Simulation summary

| Crystal | Symmetry | Case | Theory | Remark | Result | measured |
|---|---|---|---|---|---|---|
| MgCdO2 | Cm | - | r²SCAN + spin-orbit coupling | - | conductivity-to-relaxation-time ratio (undoped, most conductive direction, 900 K) 0.0017 ×10¹⁸ per Ω m s; relaxation-time-normalized conductivity at 900 K (undoped, second-highest principal value) 0.0014 ×10¹⁸ per Ω m s; undoped conductivity-to-relaxation-time ratio in the third most conductive principal direction at 900 K 0.0012 ×10¹⁸ per Ω m s | - |
| triclinic RbVO2(IO3)2 | P-1 | - | r²SCAN | - | average atomic basin volume of rubidium from Bader analysis 26.7 Å3; average atomic basin volume of vanadium from Bader analysis 7.1 Å3; average atomic basin volume of iodine from Bader analysis 16.6 Å3; average atomic basin volume of oxygen from Bader analysis 16.0 Å3 | - |
| trigonal Ga5Al3Te3Se5 | P3m1 | Ga-site Si (Si_Ga) (site 4 of 5), substitution level 1/15 | r²SCAN+D3(BJ) | - | lattice constant a 3.881 Å; c 32.93 Å; average bond length at the dopant site (4 nearest neighbors) 2.377 Å; ΔV/V (per-atom volumes) -0.278 % | - |
| GaAs/InxAl1−xP (x = 0.4375) heterostructure, (110) orientation, at the in-plane lattice constant of GaAs | - | - | HSE06 + spin-orbit coupling | - | valence band offset Ev(GaAs) − Ev(In0.4375Al0.5625P) 0.796 eV; calculated energy gap of GaAs 1.30 eV; calculated energy gap of In0.4375Al0.5625P 2.20 eV | - |
| cubic Ba5Pd6Ge6 | Im-3m | - | r²SCAN | - | electric field gradient (EFG) Vzz at palladium nuclei -8.10 ×10²¹ V/m²; palladium electric field gradient (EFG) asymmetry parameter 0.00; Pd quadrupolar coupling constant CQ (absolute value) 129 MHz; highest Pd NQR frequency 38.8 MHz; electric field gradient (EFG) Vzz at germanium nuclei -2.91 ×10²¹ V/m²; germanium electric field gradient (EFG) asymmetry parameter 0.00 | - |
| rhombohedral Zr2Hf3Ir | R-3m | - | rSCAN | doubtful: it includes the strain energy of another functional's geometry | formation energy per atom -0.41 eV atom⁻¹ | - |
| orthorhombic CsRbMnF5 | Pmmm | - | HSE06 | - | calculated min. direct gap 4.13 eV | - |
| tetragonal Cu4PtAl5 | P4/mmm | - | LDA | - | DOS near EF (about ±0.2 eV) 0.255 states/eV per atom | - |
| orthorhombic Ta2NiAs | Amm2 | - | r²SCAN | - | (ρλ)_max (worst transport axis) 16.9 ×10⁻¹⁶ Ω m² | - |
| hexagonal CdSe(11-20) on rhombohedral NaScO2(10-14) | - | - | r²SCAN+rVV10 | - | work of separation 0.39 J m⁻²; shortest interatomic distance across the interface 2.30 Å; interface dipole (ID) 1.15 eV | - |
| tetragonal Hf4N3 | I4/mmm | - | r²SCAN | - | reflectance at a wavelength of 450 nm 42 %; reflectance at a wavelength of 550 nm 50 %; reflectance at a wavelength of 633 nm 59 %; reflectance at a wavelength of 650 nm 60 % | - |
| rock-salt MgO(100) on cubic C(111) | - | - | r²SCAN+rVV10 | - | shortest interatomic distance across the interface 1.48 Å | - |
| orthorhombic La3Mn4Sn4 | Immm | - | r²SCAN | - | N_5d(EF) of La in states/(eV·La atom) 0.75; N_4f(EF) of La in states/(eV·La atom) 0.067; N_3d(EF) of Mn in states/(eV·Mn atom) 0.42; N_5s(EF) of Sn in states/(eV·Sn atom) 0.010; N_5p(EF) of Sn in states/(eV·Sn atom) 0.13 | - |
| C15 TiCo2 | Fd-3m | - | HSE12 | - | lowest Γ-point phonon frequency excluding acoustic modes (imaginary reported as negative) -104.1 cm^-1 | - |
| monoclinic GdCrCl6 | C2 | - | r²SCAN+U+rVV10 | - | electric field gradient (EFG) Vzz at gadolinium nuclei 8.68 ×10²¹ V/m²; gadolinium electric field gradient (EFG) asymmetry parameter 0.33; Gd quadrupolar coupling constant CQ (absolute value) 267 MHz; highest Gd NQR frequency 136 MHz; electric field gradient (EFG) Vzz at chromium nuclei -0.63 ×10²¹ V/m²; chromium electric field gradient (EFG) asymmetry parameter 0.48 | - |
| Rb2PbNiCl6 | Fm-3m | - | r²SCAN+U+rVV10 | - | formation energy per atom -1.61 eV atom⁻¹ | - |
| rhombohedral YCuSTe | R-3m | - | r²SCAN | doubtful | me* 0.59 m₀ | - |
| tetragonal CrGeNbO6 | P42nm | for T = 600 K | r²SCAN+U | - | a-axis lattice thermal conductivity 6.5 W/(m·K); κph ∥ b 6.5 W/(m·K); lattice thermal conductivity along the c axis 6.6 W/(m·K) | - |
| hexagonal Mo3VS6Se2 | P-6m2 | - | PBEsol+DMFT | - | largest lasting magnetic moment of any d shell in the paramagnetic regime 0.605 Bohr magnetons; maximum instantaneous local moment of a d shell 1.892 Bohr magnetons | - |
| orthorhombic Ca4Pt3Au | Pmm2 | - | r²SCAN | - | N_3d(EF) of Ca in states/(eV·Ca atom) 0.17; N_5d(EF) of Pt in states/(eV·Pt atom) 0.094; N_5d(EF) of Au in states/(eV·Au atom) 0.023 | - |
| tetragonal C3H9In | P42/n | - | DD-r²SCANH+SOC | - | calculated Eg^dir 6.261 eV | - |
| cubic UIr2 | Fd-3m | - | r²SCAN | - | net magnetization 0.69 μB per atom | - |
| triclinic V2O3 (vanadium trioxide) | P1 | - | r²SCAN+U | - | calculated energy gap 1.44 eV | V2O3 (phase not stated): band gap 0.66 eV (low-temperature insulating phase) |
| tetragonal AcAu3Si | I4mm | - | r²SCAN | - | perceptual lightness L* 86; colour parameter a* 4; b* (CIELAB color) 10; chroma C* 11 | - |